RbLiPtF6 (space group P-31c)
functional: HSE06
remark: doubtful: it includes the strain energy of another functional's geometry
ΔE relative to the P312 configuration: 0.008 meV atom⁻¹